Crystal & Space group & Case & Theory & Result \\
\hline
Hf2MnNi3 & R-3m & - & PBEsol+DMFT & highest long-lived on-site d-electron moment in the paramagnetic (PM) phase 2.404 μB; highest instantaneous on-site magnetic moment of the d electrons 2.895 μB \\
FeB-type MnB & Pnma & (100) biaxial strain, ε_∥ = +2%, ε_⊥ = 0 & PBEsol+DMFT & highest long-lived on-site d-electron moment in the paramagnetic (PM) phase 1.418 μB; highest instantaneous on-site magnetic moment of the d electrons 2.335 μB; quasiparticle mass renormalisation 3.473 \\
Cs2NiCl5 & I4mm & - & PBEsol+DMFT & highest long-lived on-site d-electron moment in the paramagnetic (PM) phase 1.042 μB; highest instantaneous on-site magnetic moment of the d electrons 1.389 μB \\
FeCu2Al2In2 & F222 & - & PBEsol+DMFT & highest long-lived on-site d-electron moment in the paramagnetic (PM) phase 1.267 μB; highest instantaneous on-site magnetic moment of the d electrons 1.966 μB; quasiparticle mass renormalisation 2.629 \\
Sc4IrNi2 & R-3m & - & PBEsol+DMFT & highest long-lived on-site d-electron moment in the paramagnetic (PM) phase 0.030 μB; highest instantaneous on-site magnetic moment of the d electrons 1.016 μB \\
K2HfRuO6 & Fm-3m & - & PBEsol+DMFT & highest long-lived on-site d-electron moment in the paramagnetic (PM) phase 1.125 μB; highest instantaneous on-site magnetic moment of the d electrons 1.984 μB; quasiparticle mass renormalisation 1.946 \\
Mg2Zr2Mn & I4/mmm & uniaxial strain ε = -1% along [110] & PBEsol+DMFT & highest long-lived on-site d-electron moment in the paramagnetic (PM) phase 0.260 μB; highest instantaneous on-site magnetic moment of the d electrons 1.863 μB; quasiparticle mass renormalisation 1.109 \\
hexagonal BaTiSe3 & - & - & PBEsol+DMFT & highest long-lived on-site d-electron moment in the paramagnetic (PM) phase 0.054 μB; highest instantaneous on-site magnetic moment of the d electrons 1.468 μB; quasiparticle mass renormalisation 1.053 \\